First-principles data

SrAu6Si (space group R-3m), (11-20) surface, 10.1 Å film
functional: r2SCAN+SOC
density of states N(E) averaged over approximately EF ± 0.2 eV: 0.288 states/eV per atom

LaRhAl5 (space group P4/mmm)
functional: LDA (VWN)+SOC
density of states N(E) averaged over approximately EF ± 0.2 eV: 0.265 states/eV per atom

TiMoCN (space group R-3m), on the lattice of TiNbCN
functional: r²SCAN
density of states N(E) averaged over approximately EF ± 0.2 eV: 0.537 states/eV per atom

Ca6In2O (space group Fm-3m), +2% biaxial strain in the (110) plane, other dimensions held
functional: HSE06
density of states N(E) averaged over approximately EF ± 0.2 eV: 0.884 states/eV per atom
ΔE vs. the undeformed cell: 5.800 meV/atom
average in-plane normal stress (+ tensile, − compressive): 1.599 GPa

Zn3Sb2 (space group C2/m), +2.4% biaxial strain in the (010) plane
functional: r²SCAN
remark: doubtful: the average over energy may be far from the value at the Fermi level itself, and can even change the other way
density of states N(E) averaged over approximately EF ± 0.2 eV: 0.023 states/eV per atom

NbMo (space group Cmmm)
functional: LDA
density of states N(E) averaged over approximately EF ± 0.2 eV: 0.581 states/eV per atom
average electron speed at the Fermi level: 8.111 10⁵ m/s

hexagonal V2InN (space group P6_3/mmc, hexagonal)
functional: HSE06
density of states N(E) averaged over approximately EF ± 0.2 eV: 0.528 states/eV per atom

rhombohedral MoCo3Si4 (space group R3, rhombohedral), -1% biaxial strain in the (0001) plane
functional: r²SCAN
density of states N(E) averaged over approximately EF ± 0.2 eV: 0.682 states/eV per atom
ΔE vs. the undeformed cell: 2.574 meV/atom
average in-plane normal stress (+ tensile, − compressive): -3.614 GPa

V3Ta2Al (space group P4/mmm)
functional: GGA-PBEsol
density of states N(E) averaged over approximately EF ± 0.2 eV: 0.963 states/eV per atom
G_Hill: 64.59 GPa
Hill Young's modulus EH: 172.9 GPa
elastic constant C11: 263.1 GPa
elastic constant C12: 151.4 GPa
elastic constant C13: 123.6 GPa

hexagonal Ta4SnC2As (space group P-6m2, hexagonal)
functional: AM05
density of states N(E) averaged over approximately EF ± 0.2 eV: 0.397 states/eV per atom

tetragonal Np2Rh2Sn (space group P4/mbm, tetragonal)
functional: GGA-PBEsol
density of states N(E) averaged over approximately EF ± 0.2 eV: 2.737 states/eV per atom
spin polarisation of the electronic states near the Fermi level: 78.71 %
G_Hill: 33.46 GPa
Hill Young's modulus EH: 92.89 GPa
elastic constant C11: 179.2 GPa
elastic constant C12: 114.5 GPa

Ti3NP (space group I4/mcm)
functional: r²SCAN
density of states N(E) averaged over approximately EF ± 0.2 eV: 0.572 states/eV per atom

monoclinic Ta2V4FeIr (space group Pm, monoclinic), +0.5% uniaxial strain along [010]
functional: GGA-PBEsol
density of states N(E) averaged over approximately EF ± 0.2 eV: 0.705 states/eV per atom
ΔE vs. the undeformed cell: 0.456 meV/atom
uniaxial stress (+ tensile, − compressive): 1.961 GPa

LiCo2Si (space group Fm-3m), on the lattice of LiRh2Si
functional: AM05
density of states N(E) averaged over approximately EF ± 0.2 eV: 0.826 states/eV per atom
average electron speed at the Fermi level: 2.966 10⁵ m/s
largest atomic spin magnetic moment: 0.000 μB

CoInSi (space group P21/m)
functional: GGA-PBEsol
density of states N(E) averaged over approximately EF ± 0.2 eV: 0.534 states/eV per atom
G_Hill: 59.90 GPa
Hill Young's modulus EH: 155.7 GPa
Poisson's ratio from the Hill-averaged bulk and shear moduli: 0.299
polycrystalline longitudinal sound velocity: 5.340 km s⁻¹
polycrystalline shear wave velocity: 2.857 km s⁻¹

orthorhombic NbMoNi2Co4 (space group Cmmm, orthorhombic), on the lattice of NbMoIr2Co4
functional: GGA-PBEsol
remark: doubtful: the average over energy may be far from the value at the Fermi level itself, and can even change the other way
density of states N(E) averaged over approximately EF ± 0.2 eV: 0.826 states/eV per atom

HfRuCuSi2 (space group I-4m2), +2.25% biaxial strain in the (001) plane
functional: TM
density of states N(E) averaged over approximately EF ± 0.2 eV: 0.641 states/eV per atom
ΔE vs. the undeformed cell: 10.08 meV/atom
average in-plane normal stress (+ tensile, − compressive): 5.192 GPa

ScPtAu2 (space group P4/mmm), on the lattice of ScPtPd2
functional: MN12-SX
density of states N(E) averaged over approximately EF ± 0.2 eV: 0.476 states/eV per atom
average electron speed at the Fermi level: 4.852 10⁵ m/s

Nb3Au2 (space group I4/mmm), -1.5% uniaxial strain along [100]
functional: HSE06
density of states N(E) averaged over approximately EF ± 0.2 eV: 0.516 states/eV per atom
ΔE vs. the undeformed cell: 2.213 meV/atom
uniaxial stress (+ tensile, − compressive): -2.588 GPa

A15 V3Au, -1% uniaxial strain along [001]
functional: GGA-PBEsol
density of states N(E) averaged over approximately EF ± 0.2 eV: 1.749 states/eV per atom
ΔE vs. the undeformed cell: 1.364 meV/atom
uniaxial stress (+ tensile, − compressive): -3.201 GPa

Cu2Si (space group P-62m)
functional: HISS
density of states N(E) averaged over approximately EF ± 0.2 eV: 0.187 states/eV per atom

tetragonal TaZn8(100) surface (space group I4/mmm, tetragonal), 8.2 Å film
functional: r²SCAN
density of states N(E) averaged over approximately EF ± 0.2 eV: 0.429 states/eV per atom

orthorhombic MgCd3Ga5 (space group Fmm2, orthorhombic), +1.2% shear strain between [100] and [001]
functional: GGA-PBEsol
density of states N(E) averaged over approximately EF ± 0.2 eV: 0.360 states/eV per atom
ΔE vs. the undeformed cell: 0.098 meV/atom
stress in shear: 0.162 GPa

orthorhombic SrAg2PbGe (space group Imm2, orthorhombic), on the lattice of SrAg2GaGe
functional: r2SCAN+SOC
density of states N(E) averaged over approximately EF ± 0.2 eV: 0.296 states/eV per atom